* BaN2 (#139): DFT-HSE06 unit cell volume 110.6 Å³, number of atoms in the cell 6
* SmMoO4Cl (C2/m): DFT-HSE06 unit cell volume 508.5 Å³, number of formula units Z 4